crystal  symmetry  method  remark  net moment per formula unit [μB]
TaMoO4  Cmmm  revPBE  doubtful: the cell isn't fully relaxed; other calculations of this phase find no net moment  1.56
rhombohedral perovskite praseodymium aluminate  -  PBEsol+SOC  other calculations of this phase find no net moment  1.95
HfV₂MoO₆  #146  DFT-r2SCAN  other calculations of this phase find no net moment  2.00
nickel(II) tungstate  #2  BEEF-vdW  not the ground state  2.00
Co3Mn7O11  P21  r2SCAN+U  -  0.00
Sr2CoH5  P4/nmm  DFT-PBE  -  0.00
Co₅Al₃  #65  DFT-PBEsol  -  3.88
Mg₂CdS₃  #36  DFT-r2SCAN  -  0.00
cubic vanadium monocarbide  -  DFT-PBE  -  0.00
Y₂Co₂Ga  #65  DFT-PBEsol  other calculations of this phase find no net moment  0.50
BaLa₄ON₄  #44  DFT-r2SCAN  -  0.00
SmMnSi₂  #63  DFT-r2SCAN  4f moments left out  0.00
HfTiCoSi₂  #119  SCAN  another spin order may be lower  1.68
Co3NiCu4  Fmm2  DFT-PBEsol  another spin order may be lower  5.34
NaNi4(CO3)3(OH)3·3H2O  P63  r2SCAN+U  -  0.00
BaCa₂Ge₃O₉  #2  DFT-r2SCAN  -  0.00
SrAu2ThO4  C2/m  DFT-HSE06  -  0.00
orthorhombic perovskite neodymium scandate  -  DFT-r2SCAN  4f moments left out  0.00
Pt₇In  #225  DFT-r2SCAN  -  0.00
UB2N4  C222  DFT-r2SCAN  -  0.00
KAc₃GeTe₃  #214  r2SCAN+rVV10  -  0.00
Ni3PtO  Pm-3m  DFT-r2SCAN  -  1.06
Pu₂RuOsB₈  #38  AM05  not the ground state  8.85
Sr2Mn2ZnSb3  I4mm  DFT-PBEsol  another spin order may be lower  6.19
ferric vanadate  #65  DFT-PBEsol  other calculations of this phase find no net moment  1.55
Ca₃PuO₆  #148  DFT-r2SCAN  -  2.0
GdHAt₂  #194  HSE06+D3(BJ)  other calculations of this phase find no net moment  7.0
ZrVTc2  Fm-3m  DFT-r2SCAN  -  0.07
ZrIrAs  Pnma  r2SCAN+rVV10  -  0.00
LuSc₅IrO₁₂  #1  DFT-r2SCAN  another spin order may be lower  3.00
Rb₆CdO₄  #186  DFT-r2SCAN  -  0.00
YZn₄Ge₂  #36  DFT-r2SCAN  -  0.00